DFT results

OsAlBa2O6 (space group Fm-3m) / r²SCAN / magnetic moment per atom 0.00 μ_B/atom
Ca3MgSn3 (space group C2/m) / r²SCAN+rVV10 / magnetic moment per atom 0.00 μ_B/atom
matlockite-type cerium oxychloride, (100) surface plane, 4.0 Å film / PBEsol / magnetic moment per atom 0.33 μ_B/atom
AlNi15Mn4 (space group P4/mmm) / r²SCAN / magnetic moment per atom 1.15 μ_B/atom
Rh2MgLi2O6 (space group C2/m) / r²SCAN / magnetic moment per atom 0.00 μ_B/atom
U2Ca3Na6O12 (space group C2) / r²SCAN / magnetic moment per atom 0.00 μ_B/atom
FeCoPd6 (space group P4/mmm) / r²SCAN / magnetic moment per atom 0.95 μ_B/atom
VTi2O6 (space group Cc) / r²SCAN+U / magnetic moment per atom 0.11 μ_B/atom
Au2CuF8 (space group P-1) / r²SCAN+U+rVV10 / magnetic moment per atom 0.00 μ_B/atom
Sn5Pd6Ca3 (space group Pmmn) / r²SCAN / magnetic moment per atom 0.00 μ_B/atom
TiPbCa2O6 (space group R3) / r²SCAN / magnetic moment per atom 0.00 μ_B/atom
Zn6CoSr (space group P4/mmm) / vdW-DF2 / magnetic moment per atom 0.09 μ_B/atom
Mo2CaO4 (space group Fd-3m) / r²SCAN+U+rVV10 / magnetic moment per atom 0.00 μ_B/atom
LaSi (lanthanum monosilicide) (space group Cmcm) / r²SCAN / magnetic moment per atom 0.07 μ_B/atom
Pt3Si (space group Pnma) / r²SCAN / magnetic moment per atom 0.00 μ_B/atom
CeAc2PaN4 (space group P2/m) / r²SCAN / magnetic moment per atom 0.00 μ_B/atom
Sn15FeBi16O56 (space group P-1) / r²SCAN / magnetic moment per atom 0.02 μ_B/atom
PbRuTeO6 (space group P312), (11-20) surface, 7.9 Å film / r²SCAN / magnetic moment per atom 0.07 μ_B/atom
Cu5Mn (space group C2/m) / r²SCAN / magnetic moment per atom 0.69 μ_B/atom
SnAg2EuSe4 (space group I222) / r²SCAN+rVV10 / magnetic moment per atom 0.00 μ_B/atom
FeCu3Li4O8 (space group R-3m) / r²SCAN+U / magnetic moment per atom 0.00 μ_B/atom
Pt4Co5 (space group Cmcm) / r²SCAN / magnetic moment per atom 1.28 μ_B/atom
Ga6Fe6Ho (space group Immm) / r²SCAN (remark: 4f moments left out) / magnetic moment per atom 1.01 μ_B/atom
ordered Hf0.75Zr0.25Fe (space group P4/mmm) / r²SCAN / magnetic moment per atom 0.00 μ_B/atom